DFT results

Q: What does hybrid DFT (HSE06) give for HgZrTeO6 [P-31c]?
A: The calculated Eg^dir is 3.11 eV, the calculated electronic band gap Eg with SOC included is 2.85 eV and the calculated direct band gap with SOC is 3.04 eV.

Task: estimate the DFT (r2SCAN) result for TiTa5Pt2 [No. 115].
Answer: E_form -0.53 eV per atom

Q: What does r²SCAN+rVV10 with HSE06 band edges give for the O_Sb defect in RbSb2 [No. 12] (4i site, fractional coordinates 0.43, 0, 0.18, growth regime where this defect forms most readily)?
A: The formation energy (charge +1, Fermi level at VBM) is 1.76 eV, the formation energy (charge 0, Fermi level at VBM) is 1.68 eV and the formation energy (charge -1, Fermi level at VBM) is 1.76 eV.

Q: What does hybrid DFT (HSE06) give for a vacancy of As next to interstitial H in zinc-blende GaAs [F-43m] (remark: v_As–H_i(-2) can rearrange into a lower defect; v_As–H_i can rearrange into a lower defect)?
A: The net magnetic moment of the defect with charge -2 is 0 μB.